First-principles data

Ca3WO6 (P21/c), La on Ca's site, site 4e at 0.23 0.06 0.74; r²SCAN with HSE06 band edges (remark: further charges may be stable); zero-phonon line for hole capture in charge state 0: 3.94 eV; reorganization energy for hole capture by the q = 0 defect: 0.88 eV; average phonon energy ⟨ħω⟩ for hole trapping at a defect of charge 0: 80 meV; lower bound to the Huang-Rhys S factor for hole capture at a centre in charge state 0: 11.0; classical nonradiative hole-trapping barrier (defect charge 0 before capture): 2.64 eV; emission maximum assuming radiative hole capture by a center of charge 0: 3.06 eV
BaGe2O5 (Cmce), interstitial O; r²SCAN with HSE06 band edges (remark: further charges may be stable); zero-phonon line for hole capture in charge state -2: 2.08 eV; reorganization energy for hole capture by the q = -2 defect: 0.89 eV; classical nonradiative hole-trapping barrier (defect charge -2 before capture): 0.39 eV; emission maximum assuming radiative hole capture by a center of charge -2: 1.19 eV
3R-WS2 (R3m), Cl on S's site, site 3a at 0 0 0.42; r²SCAN+rVV10 with HSE06 band edges; zero-phonon line for hole capture in charge state 0: 1.12 eV; reorganization energy for hole capture by the q = 0 defect: 0.16 eV; average phonon energy ⟨ħω⟩ for hole trapping at a defect of charge 0: 27 meV; lower bound to the Huang-Rhys S factor for hole capture at a centre in charge state 0: 5.8; classical nonradiative hole-trapping barrier (defect charge 0 before capture): 1.48 eV; emission maximum assuming radiative hole capture by a center of charge 0: 0.96 eV
Mg6SeS5 (C2/m, monoclinic), S monovacancy (V_S), on the 4g position, fractional coordinates 0, 0.33, 0; r²SCAN with HSE06 band edges (remark: further charges may be stable); zero-phonon line for hole capture in charge state +1: 2.29 eV; reorganization energy for hole capture by the q = +1 defect: 0.85 eV; average phonon energy ⟨ħω⟩ for hole trapping at a defect of charge +1: 33 meV; lower bound to the Huang-Rhys S factor for hole capture at a centre in charge state +1: 25.4; classical nonradiative hole-trapping barrier (defect charge +1 before capture): 0.61 eV; emission maximum assuming radiative hole capture by a center of charge +1: 1.44 eV
AlZnAsS (R3m, rhombohedral), As monovacancy (V_As); r²SCAN with HSE06 band edges (remark: further charges may be stable); zero-phonon line for hole capture in charge state -1: 1.21 eV; reorganization energy for hole capture by the q = -1 defect: 0.66 eV; emission maximum assuming radiative hole capture by a center of charge -1: 0.55 eV; emission FWHM at room temperature for hole capture in charge state -1: 0.45 eV
TiBa4Sb4 (P4_2/nmc, tetragonal), interstitial H atom (H_i); r²SCAN+rVV10 with HSE06 band edges; zero-phonon line for hole capture in charge state 0: 0.69 eV; reorganization energy for hole capture by the q = 0 defect: 0.22 eV; average phonon energy ⟨ħω⟩ for hole trapping at a defect of charge 0: 22 meV; lower bound to the Huang-Rhys S factor for hole capture at a centre in charge state 0: 9.9; classical nonradiative hole-trapping barrier (defect charge 0 before capture): 0.25 eV; emission maximum assuming radiative hole capture by a center of charge 0: 0.47 eV
Al6NaRb2F21 (C2, monoclinic), Rb-on-Na antisite defect (Rb_Na); r²SCAN with HSE06 band edges (remark: By its imaginary polar vibration the perfect crystal would distort at 0 K, and these numbers are for the undistorted form); ZPL (e⁻ capture at q = +1): 7.41 eV; structural relaxation energy after a defect of charge +1 captures an electron: 2.65 eV; ⟨ħω⟩ (e⁻ capture, initial q = +1): 64 meV; lower-bound Huang-Rhys factor for capture of an electron by the defect with charge +1: 41.5; classical electron capture barrier ΔEb (initial charge +1): 2.14 eV; vertical emission energy for radiative electron capture by the +1 state: 4.76 eV
Na8CsB21O36 (I-4, tetragonal), substitutional Ba on the Cs site (Ba_Cs); r²SCAN with HSE06 band edges; zero-phonon line for hole capture in charge state 0: 5.31 eV; reorganization energy for hole capture by the q = 0 defect: 0.74 eV; average phonon energy ⟨ħω⟩ for hole trapping at a defect of charge 0: 75 meV; classical nonradiative hole-trapping barrier (defect charge 0 before capture): 7.02 eV; emission maximum assuming radiative hole capture by a center of charge 0: 4.57 eV; emission FWHM at room temperature for hole capture in charge state 0: 0.59 eV
PtSm2BaO5 (P4/mbm, tetragonal), substitutional N on the O site (N_O), 8k site at (0.36, 0.86, 0.26); r²SCAN with HSE06 band edges; ZPL (e⁻ capture at q = 0): 2.26 eV; structural relaxation energy after a defect of charge 0 captures an electron: 0.69 eV; ⟨ħω⟩ (e⁻ capture, initial q = 0): 60 meV; lower-bound Huang-Rhys factor for capture of an electron by the defect with charge 0: 11.5; vertical emission energy for radiative electron capture by the 0 state: 1.57 eV
Zn(NH3)CO3 (Pna2_1, orthorhombic), O interstitial (O_i); r²SCAN+rVV10 with HSE06 band edges; zero-phonon line for hole capture in charge state -1: 3.08 eV; reorganization energy for hole capture by the q = -1 defect: 2.55 eV
SiSeS (P2_1/c, monoclinic), substitutional N on the Se site (N_Se); r²SCAN+rVV10 with HSE06 band edges (remark: further charges may be stable); ZPL (e⁻ capture at q = 0): 2.60 eV; structural relaxation energy after a defect of charge 0 captures an electron: 0.51 eV; ⟨ħω⟩ (e⁻ capture, initial q = 0): 64 meV; lower-bound Huang-Rhys factor for capture of an electron by the defect with charge 0: 8.0; classical electron capture barrier ΔEb (initial charge 0): 2.13 eV; vertical emission energy for radiative electron capture by the 0 state: 2.09 eV
ZnLa2BaO5 (I4/mcm, tetragonal), substitutional Eu on the La site (Eu_La); r²SCAN with HSE06 band edges; zero-phonon line for hole capture in charge state -1: 2.73 eV; reorganization energy for hole capture by the q = -1 defect: 0.78 eV; average phonon energy ⟨ħω⟩ for hole trapping at a defect of charge -1: 47 meV; lower bound to the Huang-Rhys S factor for hole capture at a centre in charge state -1: 16.4; classical nonradiative hole-trapping barrier (defect charge -1 before capture): 1.22 eV; emission maximum assuming radiative hole capture by a center of charge -1: 1.95 eV
RbZr2(PO4)3 (R-3c), N on O's site, site 36f at 0.05 0.21 0.2; r²SCAN with HSE06 band edges; ZPL (e⁻ capture at q = 0): 3.72 eV; structural relaxation energy after a defect of charge 0 captures an electron: 1.57 eV; ⟨ħω⟩ (e⁻ capture, initial q = 0): 79 meV; lower-bound Huang-Rhys factor for capture of an electron by the defect with charge 0: 19.9; vertical emission energy for radiative electron capture by the 0 state: 2.14 eV
BeZn3Te4 (I-42m, tetragonal), Zn-on-Te antisite defect (Zn_Te); r²SCAN+rVV10 with HSE06 band edges; zero-phonon line for hole capture in charge state -1: 1.46 eV; reorganization energy for hole capture by the q = -1 defect: 0.28 eV; average phonon energy ⟨ħω⟩ for hole trapping at a defect of charge -1: 26 meV; lower bound to the Huang-Rhys S factor for hole capture at a centre in charge state -1: 10.8; classical nonradiative hole-trapping barrier (defect charge -1 before capture): 1.26 eV; emission maximum assuming radiative hole capture by a center of charge -1: 1.18 eV
β-TeO2 (Pbca, orthorhombic), Te interstitial (Te_i); r²SCAN+rVV10 with HSE06 band edges (remark: further charges may be stable); zero-phonon line for hole capture in charge state 0: 1.85 eV; reorganization energy for hole capture by the q = 0 defect: 1.03 eV; emission maximum assuming radiative hole capture by a center of charge 0: 0.82 eV; emission FWHM at room temperature for hole capture in charge state 0: 0.58 eV
Hf7TiO16 (P1), Ti vacancy; r²SCAN with HSE06 band edges; ZPL (e⁻ capture at q = -3): 2.84 eV; structural relaxation energy after a defect of charge -3 captures an electron: 1.50 eV; ⟨ħω⟩ (e⁻ capture, initial q = -3): 54 meV; lower-bound Huang-Rhys factor for capture of an electron by the defect with charge -3: 27.7; classical electron capture barrier ΔEb (initial charge -3): 0.30 eV; vertical emission energy for radiative electron capture by the -3 state: 1.34 eV
Sc2TeO6 (P42/mnm), Te vacancy; r²SCAN with HSE06 band edges; ZPL (e⁻ capture at q = -3): 2.20 eV; structural relaxation energy after a defect of charge -3 captures an electron: 1.26 eV; ⟨ħω⟩ (e⁻ capture, initial q = -3): 85 meV; lower-bound Huang-Rhys factor for capture of an electron by the defect with charge -3: 14.8; classical electron capture barrier ΔEb (initial charge -3): 0.18 eV; vertical emission energy for radiative electron capture by the -3 state: 0.94 eV
Be3ZnTe4 (P-43m, cubic), Te monovacancy (V_Te); r²SCAN with HSE06 band edges (remark: further charges may be stable); ZPL (e⁻ capture at q = +2): 1.51 eV; structural relaxation energy after a defect of charge +2 captures an electron: 0.44 eV; ⟨ħω⟩ (e⁻ capture, initial q = +2): 16 meV; lower-bound Huang-Rhys factor for capture of an electron by the defect with charge +2: 28.1; classical electron capture barrier ΔEb (initial charge +2): 0.65 eV; vertical emission energy for radiative electron capture by the +2 state: 1.07 eV
3C-SiC (F-43m), Be on Si's site; r²SCAN with HSE06 band edges (remark: further charges may be stable); zero-phonon line for hole capture in charge state -2: 1.44 eV; reorganization energy for hole capture by the q = -2 defect: 0.30 eV; average phonon energy ⟨ħω⟩ for hole trapping at a defect of charge -2: 55 meV; lower bound to the Huang-Rhys S factor for hole capture at a centre in charge state -2: 5.4; classical nonradiative hole-trapping barrier (defect charge -2 before capture): 1.10 eV; emission maximum assuming radiative hole capture by a center of charge -2: 1.14 eV
ZnCaOS (P6_3mc, hexagonal), substitutional N on the S site (N_S); r²SCAN with HSE06 band edges; ZPL (e⁻ capture at q = 0): 2.90 eV; structural relaxation energy after a defect of charge 0 captures an electron: 1.15 eV; ⟨ħω⟩ (e⁻ capture, initial q = 0): 35 meV; lower-bound Huang-Rhys factor for capture of an electron by the defect with charge 0: 32.7; vertical emission energy for radiative electron capture by the 0 state: 1.75 eV
CsPrS2 (R-3m), Ho on Pr's site; r²SCAN+rVV10 with HSE06 band edges; ZPL (e⁻ capture at q = +1): 2.78 eV; structural relaxation energy after a defect of charge +1 captures an electron: 0.62 eV; ⟨ħω⟩ (e⁻ capture, initial q = +1): 23 meV; lower-bound Huang-Rhys factor for capture of an electron by the defect with charge +1: 26.9; classical electron capture barrier ΔEb (initial charge +1): 1.88 eV; vertical emission energy for radiative electron capture by the +1 state: 2.16 eV
AgRb2As3Se6 (P2_1/c, monoclinic), substitutional Sr on the Ag site (Sr_Ag); r²SCAN+rVV10 with HSE06 band edges (remark: further charges may be stable); zero-phonon line for hole capture in charge state -1: 1.32 eV; reorganization energy for hole capture by the q = -1 defect: 0.67 eV; average phonon energy ⟨ħω⟩ for hole trapping at a defect of charge -1: 9 meV; lower bound to the Huang-Rhys S factor for hole capture at a centre in charge state -1: 74.1; classical nonradiative hole-trapping barrier (defect charge -1 before capture): 0.16 eV; emission maximum assuming radiative hole capture by a center of charge -1: 0.65 eV
chalcopyrite AlCuSe2 (I-42d, tetragonal), Se interstitial (Se_i); r²SCAN with HSE06 band edges; zero-phonon line for hole capture in charge state -2: 1.93 eV; reorganization energy for hole capture by the q = -2 defect: 0.42 eV; emission maximum assuming radiative hole capture by a center of charge -2: 1.51 eV; emission FWHM at room temperature for hole capture in charge state -2: 0.36 eV
CdMg2O3 (P-3m1, trigonal), substitutional N on the O site (N_O), 2d position, fractional coordinates 1/3, 2/3, 0.81; r²SCAN with HSE06 band edges; zero-phonon line for hole capture in charge state -1: 1.97 eV; reorganization energy for hole capture by the q = -1 defect: 0.77 eV; average phonon energy ⟨ħω⟩ for hole trapping at a defect of charge -1: 54 meV; lower bound to the Huang-Rhys S factor for hole capture at a centre in charge state -1: 14.3; classical nonradiative hole-trapping barrier (defect charge -1 before capture): 0.46 eV; emission maximum assuming radiative hole capture by a center of charge -1: 1.19 eV
FeSi4As4 (P1, triclinic), substitutional N on the As site (N_As), 1a site at (0.76, 0.66, 0.57); r²SCAN with HSE06 band edges (remark: further charges may be stable); zero-phonon line for hole capture in charge state -2: 1.47 eV; reorganization energy for hole capture by the q = -2 defect: 0.43 eV; average phonon energy ⟨ħω⟩ for hole trapping at a defect of charge -2: 18 meV; lower bound to the Huang-Rhys S factor for hole capture at a centre in charge state -2: 23.2; classical nonradiative hole-trapping barrier (defect charge -2 before capture): 0.63 eV; emission maximum assuming radiative hole capture by a center of charge -2: 1.04 eV
sphalerite ZnSe, substitutional Ru on the Zn site (Ru_Zn); r²SCAN with HSE06 band edges; ZPL (e⁻ capture at q = +1): 1.30 eV; structural relaxation energy after a defect of charge +1 captures an electron: 0.29 eV; ⟨ħω⟩ (e⁻ capture, initial q = +1): 21 meV; lower-bound Huang-Rhys factor for capture of an electron by the defect with charge +1: 13.9; classical electron capture barrier ΔEb (initial charge +1): 0.87 eV; vertical emission energy for radiative electron capture by the +1 state: 1.01 eV
Sc2Se2S (C2/m, monoclinic), Sc monovacancy (V_Sc), Wyckoff position 2d (0, 0.5, 0.5); r²SCAN with HSE06 band edges (remark: further charges may be stable); ZPL (e⁻ capture at q = +1): 0.97 eV; classical electron capture barrier ΔEb (initial charge +1): 0.00 eV
Ga5P3Se3 (Pmm2, orthorhombic), Se monovacancy (V_Se), Wyckoff 1b, (x, y, z) = (0, 0.5, 0.26); r²SCAN with HSE06 band edges; zero-phonon line for hole capture in charge state -1: 0.97 eV; reorganization energy for hole capture by the q = -1 defect: 0.23 eV; average phonon energy ⟨ħω⟩ for hole trapping at a defect of charge -1: 26 meV; lower bound to the Huang-Rhys S factor for hole capture at a centre in charge state -1: 9.0; classical nonradiative hole-trapping barrier (defect charge -1 before capture): 0.60 eV; emission maximum assuming radiative hole capture by a center of charge -1: 0.74 eV
BaGa2Ge2O8 (P21/c), Ba vacancy; r²SCAN with HSE06 band edges; ZPL (e⁻ capture at q = -1): 3.03 eV; structural relaxation energy after a defect of charge -1 captures an electron: 1.25 eV; ⟨ħω⟩ (e⁻ capture, initial q = -1): 61 meV; lower-bound Huang-Rhys factor for capture of an electron by the defect with charge -1: 20.5; classical electron capture barrier ΔEb (initial charge -1): 0.64 eV; vertical emission energy for radiative electron capture by the -1 state: 1.79 eV
AgCsO (I4/mmm, tetragonal), Ag monovacancy (V_Ag); r²SCAN+rVV10 with HSE06 band edges; ZPL (e⁻ capture at q = 0): 1.58 eV; structural relaxation energy after a defect of charge 0 captures an electron: 0.39 eV; ⟨ħω⟩ (e⁻ capture, initial q = 0): 35 meV; lower-bound Huang-Rhys factor for capture of an electron by the defect with charge 0: 11.2; classical electron capture barrier ΔEb (initial charge 0): 0.90 eV; vertical emission energy for radiative electron capture by the 0 state: 1.19 eV
Sc4Ba3O9 (R-3m, rhombohedral), Sc interstitial (Sc_i); r²SCAN with HSE06 band edges (remark: further charges may be stable); zero-phonon line for hole capture in charge state +2: 3.91 eV; reorganization energy for hole capture by the q = +2 defect: 0.76 eV; average phonon energy ⟨ħω⟩ for hole trapping at a defect of charge +2: 64 meV; lower bound to the Huang-Rhys S factor for hole capture at a centre in charge state +2: 11.9; classical nonradiative hole-trapping barrier (defect charge +2 before capture): 3.24 eV; emission maximum assuming radiative hole capture by a center of charge +2: 3.15 eV
B3 ZnO, substitutional Cr on the Zn site (Cr_Zn); r²SCAN with HSE06 band edges (remark: further charges may be stable); zero-phonon line for hole capture in charge state +1: 1.73 eV; reorganization energy for hole capture by the q = +1 defect: 1.01 eV; average phonon energy ⟨ħω⟩ for hole trapping at a defect of charge +1: 63 meV; lower bound to the Huang-Rhys S factor for hole capture at a centre in charge state +1: 16.0; classical nonradiative hole-trapping barrier (defect charge +1 before capture): 0.13 eV; emission maximum assuming radiative hole capture by a center of charge +1: 0.71 eV